Calculated properties

[PBEsol] La2AgAuSn4 (Amm2): unit cell volume (Z = 2) = 398.7 Å³
[r2SCAN] Ti4Ga3 (P6/mmm): volume of the unit cell = 109.0 Å³, number of atoms in the cell = 7
[non-SCC DFTB (tight binding)] high cristobalite (SiO2): volume of the unit cell = 389.2 Å³, number of formula units Z = 8
[SG4] Mg2SnTe4 (I-42m): cell volume V = 485.4 Å³, number of formula units Z = 2, volume per atom = 34.67 Å³
[Stillinger-Weber (force field)] CdZnSeTe (Pm): volume of the conventional unit cell = 223.8 Å³, number of formula units Z = 2, volume per atom = 27.97 Å³
[r2SCAN] RuCo4Cu4 (I4/mmm): unit cell volume = 208.2 Å³, number of formula units Z = 2
[r2SCAN] ε-TaN (P-62m): unit-cell volume = 68.48 Å³, number of formula units Z = 3
[r2SCAN] Ti9Ga4B12 (P-6m2): volume of the conventional unit cell = 273.5 Å³, number of atoms in the cell = 25
[r2SCAN] K4Cu2Te2S (C2/c): unit cell volume = 1257 Å³, number of atoms in the cell = 36
[PET-OMAD-S (machine-learned potential)] AgZnGaS3 (Cm): volume of the unit cell (12 atoms) = 244.7 Å³, volume per atom = 20.39 Å³
[r2SCAN] LaOs2Ge7 (Cmmm): conventional cell volume = 1619 Å³, number of formula units Z = 8
[PBE] Mn (Im-3m): cell volume (2 atoms) = 22.00 Å³, volume per atom = 11.00 Å³